Computed values

With HSE06, we obtain for Ag2CdGeSe3Te (space group Cm) a computed minimum vertical band gap of 0.698 eV and a directionally averaged hole effective mass (harmonic mean) of 0.240 m0. Calculations on NbCs5O4F2 (space group Amm2) with r2SCAN+rVV10 yield a hole effective mass along [100] of 1.7 m0 and a m*h,b of 28 m0.